Computed values

[SevenNet-l3i5 (machine-learned potential)] TaFe₃Ni₂ in Fmm2 (remark: doubtful: it relaxed to a cell whose proportions differ from the given one's by over 8%): volume of the unit cell (Z = 4) = 309.3 Å³
[DFT (PBEsol)] ThCr2Si2-type BaPd2As2 in I4/mmm: volume of the unit cell (Z = 2) = 205.4 Å³
[r2SCAN meta-GGA] MgAl3 in P4/mmm: volume of the unit cell (Z = 1) = 69.40 Å³
[DFT (PBEsol)] SrPdPt₃Ag in R3m: volume of the unit cell (hexagonal axes, Z = 3) = 324.1 Å³
[r2SCAN meta-GGA] Na2LaYO4 in C2/m: volume of the unit cell (Z = 2) = 238.7 Å³
[DFT (PBEsol)] Cu₃Ta₇O₁₉ in P6₃/m: volume of the unit cell = 675.1 Å³, number of atoms in the cell = 58, volume per atom = 11.64 Å³
[DFT (PBEsol)] SrZrPt₂Bi₂ in R3m: volume of the unit cell (hexagonal axes, 18 atoms) = 453.1 Å³
[DFT (PBEsol)] Cd₄Hg₃S₆Se in R3m: volume of the unit cell (hexagonal axes, 42 atoms) = 1074 Å³
[BLYP] hexagonal MnPtGa: volume of the unit cell (6 atoms) = 96.18 Å³
[BEEF-vdW] LaIrGaN in P4/nmm: volume of the unit cell (Z = 2) = 143.3 Å³
[DFT (PBE)] TaVC₂ in R3̄m: volume of the unit cell (hexagonal axes, 12 atoms) = 122.2 Å³
[r2SCAN+rVV10] Cs₂MgSnS₄ in C2: volume of the unit cell = 522.9 Å³, number of formula units Z = 2
[r2SCAN meta-GGA] Cr3Ge in P4/mmm: volume of the unit cell = 56.20 Å³, number of atoms in the cell = 4, volume per atom = 14.05 Å³
[DFT (PBEsol)] Zr3Nb3Ge2Si in P-62m: volume of the unit cell = 161.9 Å³, number of formula units Z = 1
[r2SCAN meta-GGA] Mg5Rh4In in P4/mmm: volume of the unit cell = 161.2 Å³, number of formula units Z = 1
[DFT (PBE)] SnH in P4₂/mmc: volume of the unit cell (Z = 2) = 68.35 Å³